CuTe2Br [P21/c, monoclinic] was studied in r2SCAN+rVV10, where its E above hull equals 0.0 meV atom⁻¹, its energy of cohesion equals 2.89 eV atom⁻¹, its density equals 5.74 g/cm3 and its ΔEf with SOC equals -0.236 eV atom⁻¹.
Within r2SCAN+rVV10, Rb2NbBr6 [I4/mmm] is found to have an E above hull of 0.0 meV atom⁻¹, an energy of cohesion of 3.46 eV atom⁻¹ and a density of 4.26 g/cm3.
Within r2SCAN+rVV10, C2H2F5N3S [P21/c, monoclinic] is found to have an E above hull of 364 meV atom⁻¹, an energy of cohesion of 3.99 eV atom⁻¹ and a density of 2.28 g/cm3.
YbCrO3 orthochromite was studied in r²SCAN, where its E above hull equals 0.0 meV atom⁻¹, its energy of cohesion equals 5.80 eV atom⁻¹, its density equals 8.52 g/cm3 and its ΔEf with SOC equals -3.013 eV atom⁻¹.
MoP2O8 [P21212, orthorhombic] was studied in r2SCAN+rVV10, where its E above hull equals 0.0 meV atom⁻¹, its energy of cohesion equals 5.48 eV atom⁻¹ and its density equals 3.49 g/cm3.
C22H18Cr2HgO10 [P-1] was studied in r2SCAN+rVV10, where its E above hull equals 313 meV atom⁻¹, its energy of cohesion equals 5.06 eV atom⁻¹, its density equals 2.23 g/cm3 and its ΔEf with SOC equals -0.374 eV atom⁻¹.
C20H28N2O4 [P-1, triclinic] was studied in r2SCAN+rVV10, where its E above hull equals 140 meV atom⁻¹, its energy of cohesion equals 4.69 eV atom⁻¹ and its density equals 1.34 g/cm3.
Within r2SCAN+U, K3NaPu2O9 [P-3m1, trigonal] is found to have an E above hull of 70 meV atom⁻¹ and a density of 5.60 g/cm3.